First-principles data

[r²SCAN+rVV10] RhV2Te6 [C2/m]: n(Rh 4d) per atom summed over filled states = 8.3, Rh 4d-band center vs. EF (occupied states) = -3.08 eV, n(V 3d) per atom summed over filled states = 3.9, V 3d-band center vs. EF (occupied states) = -1.74 eV, n(Te 5s) per atom summed over filled states = 1.9, Te 5s-band center vs. EF (occupied states) = -11.45 eV
[HSE06 + SOC] CdSb₂O₆ [P3̄1m], electron transport: Seebeck coefficient (1e+18 cm⁻³ doping, 300 K) = -328 μV K⁻¹, Seebeck coefficient (1e+19 cm⁻³ doping, 300 K) = -147 μV K⁻¹, Seebeck coefficient (1e+20 cm⁻³ doping, 300 K) = -39 μV K⁻¹
[r²SCAN+rVV10] BaSbBr [P2₁/m]: r.m.s. amplitude of vibration of bromine parallel to the a axis at 298 K = 0.119 Å, r.m.s. amplitude of vibration of bromine parallel to the b axis at 298 K = 0.117 Å, rms displacement of Br along c at 298 K = 0.123 Å
[DFT-r2SCAN] Ti₃AgC [Cmcm]: formation energy from the elements = -0.42 eV atom⁻¹
[r²SCAN+rVV10] Na2Sr3P4 [P21/c]: BTE-calculated LTC along the a axis at room temperature using r2SCAN = 2.38 W/(m·K), phonon thermal conductivity along b at room temperature from r²SCAN Boltzmann transport calculations = 2.02 W/(m·K), r2SCAN BTE lattice thermal conductivity along c at room temperature = 2.24 W/(m·K), Λ at κ_cum/κL = 0.5 (r2SCAN phonon BTE, 300 K) = 46.0 nm, isotope-pure κph at room temperature, averaged over directions (BTE, r2SCAN) = 2.20 W/(m·K), relative weight of four-phonon processes in the scattering of heat-conducting phonons at room temperature (r2SCAN Boltzmann transport) = 6.2 %
[DFT-PBEsol] Co4Rh [I4/m], at 8 GPa: atomic volume = 10.8 Å³/atom
[mBJ] ZnCd3S4 [Pm]: absorption edge at α = 10 μm⁻¹ = 4.234 eV, power reflection coefficient at 589 nm = 14.01 %, refractive index at 589 nm = 2.196, optical extinction coefficient at a wavelength of 589 nm = 0.000, refractive index at 193 nm = 2.322, optical extinction coefficient at a wavelength of 193 nm = 1.243
[r²SCAN with HSE06 band edges] Sr₂Al₂O₅ [Ima2], titanium replacing aluminum, site 4a at 0 0 0.5 (remark: further charges may be stable): PL FWHM (300 K, hole capture, initial charge 0) = 0.73 eV
[PET-OMat-S (machine-learned potential)] TaCu₂Ga₃ [P4/mmm] (remark: without LO-TO splitting): top zone-centre optical mode = 199 1/cm
[HSE06 + SOC] PbS3 [P21/m], holes: Seebeck coefficient (1e+18 cm⁻³ doping, 300 K) = 386 μV K⁻¹, Seebeck coefficient (1e+19 cm⁻³ doping, 300 K) = 198 μV K⁻¹, Seebeck coefficient (1e+20 cm⁻³ doping, 300 K) = 61 μV K⁻¹, Seebeck coefficient (1e+21 cm⁻³ doping, 300 K) = 32 μV K⁻¹
[DFT-r2SCAN] PbSe₂ [I4/mcm], manganese replacing lead, 1 in 8: lattice parameter a = 6.411 Å, unit cell dimension c = 7.728 Å, ⟨d⟩ from the doped site to its 8 NNs = 2.967 Å, relative change in volume per atom = -2.972 %
[DFT-r2SCAN] Mg₃Ir₃Ga₂B [P6̄2m]: unscreened Drude plasma frequency ħω_p = 3.13 eV, minimum unscreened plasma energy over polarizations = 2.18 eV, lowest plasmon frequency = 19.58 eV, solar absorptance of an opaque sample = 47 %, daylight transmittance of a 10 nm film = 24 %, width of the hyperbolic frequency range = 0.00 eV
[r²SCAN+rVV10+SOC] LaFAt₂ [R3m]: directionally averaged hole effective mass (harmonic mean) = 0.423 mₑ
[r²SCAN with HSE06 band edges] Sn4As3 on 6H-SiC(000-1) (remark: this method failed its lab check): Schottky barrier to the conduction band = 1.89 eV, Schottky barrier to the valence band = 1.02 eV
[OFR2] Ir₂NiCuAl₂ [P4mm], -3.6% uniaxial strain along [110]: density of states within about 0.4 eV of the Fermi energy = 0.553 states/eV per atom
[DFT-HSE06] NaSrRu2O8 [I-4]: max abs(m) in Ru atomic spheres = 0.76 Bohr magnetons, max abs(m) in O atomic spheres = 0.15 Bohr magnetons
[DFT-r2SCAN] La₁₁Co₅In [C2/m]: main component Vzz of the EFG tensor at In = 3.27 ×10²¹ V/m², EFG asymmetry parameter η at the In site = 0.63, absolute value of the nuclear quadrupole coupling constant of indium = 61.0 MHz, highest NQR transition frequency for In = 9.84 MHz
[r²SCAN with HSE06 band edges] Ba₃(AsO₄)₂ [R3̄m], silicon replacing arsenic (remark: further charges may be stable): no. of unpaired e⁻ (charge 0) = 1, no. of unpaired e⁻ (charge -1) = 0.00
[DFT-r2SCAN] Rb₂UO₄ [I4/mmm], at 300 K: ω at 50% κph accumulation = 59 1/cm, ω at 90% κph accumulation = 377 1/cm
[r²SCAN+U] CaY₃Mn₄O₁₂ [Pm], at 600 K (remark: metallic, and in good metals electrons carry most of the heat; the lattice part leaves out scattering by electrons, so may be too high): lattice heat conductivity = 2.9 W/(m·K), phonon thermal conductivity of the isotopically pure crystal = 2.9 W/(m·K), lattice thermal conductivity at a crystallite size of 100 nm = 2.6 W/(m·K), lattice heat diffusivity = 0.82 mm²/s, constant-volume volumetric heat capacity ρc_v = 3.53 MJ/(m³ K), specific-heat-weighted anharmonic phonon linewidth in percent of frequency = 5.4
[DFT-r2SCAN] Zr₃Co₂Pd₂Sn₃ [I4̄m2], (100) face: specific surface energy = 1.75 J/m^2
[DFT-r2SCAN] RbCaZrF₇ [Cmcm]: net magnetic moment μ = 0.00 Bohr magnetons per atom
[r²SCAN+U] Y₂FePuO₈ [Cmmm]: absolute value of the spin moment μS at the Fe site (SOC included) = 3.86 Bohr magnetons, absolute value of the spin moment μS at the Pu site (SOC included) = 1.13 Bohr magnetons
[DFT-r2SCAN] Sc₃MgIn₄ [I4/mmm], (101) face, terminated by Mg over In: work function φ = 3.60 eV